Simulation summary

Within r²SCAN+D3(BJ), C8H6S2 (P21/c) is found to have a cell volume (32 atoms) of 366.0 Å³ and a volume per atom of 11.44 Å³. Ge9Si (Imm2) was studied in PET-OMat-S (machine-learned potential), where its cell volume equals 470.5 Å³ and its number of atoms in the cell equals 20.